Simulation summary

## cubic TiRu(100)/β′-NbRu(101) interface
r2SCAN+rVV10 results
interfacial work of separation: 5.10 J/m²
smallest cross-interface atomic separation: 2.63 Å
Φ(TiRu) − Φ(NbRu): -0.57 eV

## epsilon-indium monoselenide, Au_In center (site 2 of 2), 1 in every 16 substituted
r2SCAN+rVV10 results
lattice parameter a: 4.055 Å
c: 16.36 Å
average bond length at the dopant site (4 nearest neighbors): 2.567 Å
per-atom volume change ΔV/V0: -1.092 %

## Fe2SeS in P4mm, tetragonal
r2SCAN+rVV10 results
shortest distance between atoms in adjacent layers: 3.71 Å

## OsCa3Na3O8 in R-3m, rhombohedral
r2SCAN shifted to the HSE06 gap results
RI at 589 nm (polarization ⊥ c): 2.32
c-axis refractive index at 589 nm: 2.21

## Nb4Ta3Zr in P4/mmm, tetragonal
DFT-r2SCAN results
unscreened intraband plasma energy: 7.46 eV
minimum Drude plasma frequency over polarization directions: 7.16 eV
first (lowest) plasmon energy: 13.54 eV
plasmonic figure of merit −ε′/ε″ at 633 nm: 0.57
solar-weighted absorptance of an optically thick sample: 31 %
fraction of daylight transmitted by a 10-nm-thick film: 36 %

## melt-quenched amorphous Si33.33O66.67, Gd_Si center, average over sites, Fermi level at the valence band maximum, relative to hcp Gd and Si
DFT-r2SCAN results
remark: the same calculation in HSE06 failed its lab check; a learned potential made the glass
ΔEf (charge state 0): 2.04 eV
ΔEf (charge state -1): 3.36 eV

## MnGe2Te2F2 in P-4m2, tetragonal
DFT-r2SCAN results
total magnetic moment per atom: 0.00 μB per atom

## Pt2Mo in Cmcm, orthorhombic
DFT-r2SCAN results
plasma frequency: 4.18 eV
root mean square (RMS) electron velocity on the Fermi surface: 4.71 ×10⁵ m/s
resistivity–mean free path product (ρλ): 14.5 ×10⁻¹⁶ Ω m²
minimum plasma frequency: 2.93 eV
ħω_p (max): 5.66 eV
best-axis ρλ: 8.56 ×10⁻¹⁶ Ω m²

## KMgAuTe2 in Cmme
r2SCAN+rVV10 results
electron DOS effective mass: 0.71 m_0
conduction band effective density of states Nc at room temperature: 1.5e+19 cm⁻³
spacing of the two lowest CBs: 0.21 eV
effective mass of holes: 1.2 m_0
hole density-of-states effective mass: 2.1 m_0
effective valence band density of states (300 K): 7.5e+19 cm⁻³

## Zn3RuLa in P2_1/m, monoclinic
DFT-r2SCAN results
spectral reflectance R(λ) at 450 nm: 53 %
spectral reflectance R(λ) at 550 nm: 53 %
spectral reflectance R(λ) at 633 nm: 54 %
spectral reflectance R(λ) at 650 nm: 54 %

## Ru2LaZnGe2 in P4mm, tetragonal
r2SCAN+rVV10 results
density of states N(E) averaged over approximately EF ± 0.2 eV: 0.372 states/eV per atom

## MgBi2F12 in P-1, triclinic
r2SCAN+rVV10 results
electric field gradient Vzz at Bi: 13.1 ×10²¹ V/m²
EFG asymmetry parameter η at the Bi site: 0.36
magnitude of e²qQ/h at the Bi site: 134 MHz
highest-frequency Bi NQR line: 22.1 MHz
electric field gradient Vzz at Mg: -0.34 ×10²¹ V/m²
EFG asymmetry parameter η at the Mg site: 0.54

## AlCo2Y2 in Immm, orthorhombic
DFT-r2SCAN results
mean atoms-in-molecules (AIM) basin volume for Y: 16.5 Å^3
mean atoms-in-molecules (AIM) basin volume for Co: 22.7 Å^3
mean atoms-in-molecules (AIM) basin volume for Al: 17.2 Å^3

## NaBa3Eu3Si6O20 in Ama2
DFT-r2SCAN results
modulus of rigidity: 44.3 GPa
Young's modulus: 114 GPa
Poisson's ratio: 0.29
density: 4.65 g cm⁻³
bulk modulus (K): 90.7 GPa
universal elastic anisotropy (AU): 0.07

## YPbKCl6 in P-31c, trigonal
r2SCAN+rVV10 results
minimum yttrium–chlorine bond distance d_min: 2.64 Å
minimum lead–chlorine bond distance d_min: 2.89 Å
minimum potassium–chlorine bond distance d_min: 3.10 Å

## Sb4P6Se18 in P2_1/c, monoclinic
r2SCAN+rVV10 results
modulus of rigidity: 13.1 GPa
Young's modulus: 32.8 GPa
Poisson's ratio: 0.25
density: 4.64 g cm⁻³
bulk modulus (K): 21.3 GPa
universal elastic anisotropy (AU): 0.44

## Cr4ZnC2As in P-6m2
DFT-r2SCAN results
modulus of rigidity: 76.4 GPa
Young's modulus: 192 GPa
Poisson's ratio: 0.26
density: 6.42 g cm⁻³
bulk modulus (K): 132 GPa
universal elastic anisotropy (AU): 0.07

## CaSrO2 in I4_1/amd, tetragonal
r2SCAN shifted to the HSE06 gap results
direct optical absorption onset E_onset at 1 μm⁻¹: 5.08 eV
computed absorption threshold measured from the band-gap energy: 0.06 eV
direct optical absorption onset E_onset at 10 μm⁻¹: 5.53 eV
direct absorption coefficient at 589 nm: 0.00 per μm
maximum theoretical PV efficiency for a 0.5-micrometer-thick absorber (direct absorption only): 0.0 %

## SnZnLaAs in I4/mmm, tetragonal
r2SCAN+rVV10 results
ΔHf: -0.76 eV atom⁻¹

## TiCoN in P4/nmm, tetragonal, double counting: fixed, bands: r2scan, kelvin: 600
r2SCAN+DMFT at 600 K with a fixed double counting results
magnetic-ion PDOS normalized to the total DOS at the poorer DMFT gap edge (0 when the gap is absent or determined by a wide band): 0.00 %

## PuBi6O12 in R-3, rhombohedral
DFT-HSE06 results
computed Eg: 3.21 eV

## HgBeSe2 in I-42d, (101) surface, ending in half a plane of Hg over Se
DFT-r2SCAN results
average surface energy of the two slab faces: 0.50 J/m²
occupied surface-state energy relative to the VBM: 0.55 eV
directionally averaged mean tensile surface stress f: -0.1 N/m

## ZnPtPd6 in P4/mmm, tetragonal
DFT-r2SCAN results
computed SOC-corrected band gap: 0.00 eV

## popovite (Cu5O10As2)
DFT-HSE06 results
maximum absolute local magnetic moment on Cu (atomic-sphere integration): 0.74 μB
maximum absolute local magnetic moment on O (atomic-sphere integration): 0.15 μB

## C2H10O3S in P2_1/c, monoclinic
r2SCAN+rVV10 results
mean Bader effective charge QB of C: -0.20 e
mean Bader effective charge QB of H: 0.31 e
mean Bader effective charge QB of O: -1.30 e
mean Bader effective charge QB of S: 1.26 e

## PdSnSe3 in C2/m, electrons
r2SCAN with spin–orbit coupling results
remark: The undoped crystal's own electrons and holes change the coefficient by 10 μV/K or more up to 10¹⁸ per cm³ at 900 K, and the second set's often at heavier doping and lower temperature too. Those values hang on the gap, and on giving electrons and holes the same relaxation time. r2SCAN usually makes a gap too narrow
thermopower S with 1e+18 carriers/cm³ at room temperature: -437 μV K⁻¹
thermopower S with 1e+19 carriers/cm³ at room temperature: -245 μV K⁻¹
thermopower S with 1e+20 carriers/cm³ at room temperature: -90 μV K⁻¹
thermopower S with 1e+21 carriers/cm³ at room temperature: -40 μV K⁻¹

## SnPb3Se4 in R-3m, rhombohedral
PET-OMAD-S (machine-learned potential) results
frequency of the lowest Γ-point optical mode (negative values denote imaginary frequencies): 37.33 cm-1

## PdSiS3 in C2/m, monoclinic, [010] axis strained uniaxially by -2.25%
DFT-HSE06 results
computed minimum direct energy gap: 2.550 eV

## ZnSc2Se in Cmcm, orthorhombic
DFT-r2SCAN results
remark: metallic, and in good metals electrons carry most of the heat
ratio of bulk modulus to shear modulus: 1.72
longitudinal sound velocity: 5.50 km/s
sound velocity vT (shear mode): 3.15 km/s
mean sound velocity vm: 3.50 km/s
TD: 385 K
glass limit of κ_lat: 0.90 W m-1 K-1

## Ga8Pd3Ho3 in Immm, orthorhombic
DFT-r2SCAN results
cell volume per atom: 17.8 A^3/atom

## rutile tin dioxide in P4_2/mnm, tetragonal
DFT-r2SCAN results
mean linear CTE at room temperature: 3.5 ×10⁻⁶ K⁻¹
average linear CTE (300–1000 K): 4.8 ×10⁻⁶ K⁻¹
direction-averaged linear thermal expansivity at room temperature from a full quasi-harmonic calculation: 3.5 ×10⁻⁶ K⁻¹
mode-averaged Grüneisen parameter ⟨γ⟩ at room temperature: 0.81
thermal pressure coefficient at room temperature: 2.1 MPa/K
relative volume increase due to zero-point motion: 0.60 % of volume
measured: linear thermal expansion coefficient 4 10⁻⁶/K (298 to 623 K), Grüneisen parameter 0.88

## CuLi6B4O10 in P-1, triclinic
r2SCAN+U results
computed direct gap Eg^dir: 3.18 eV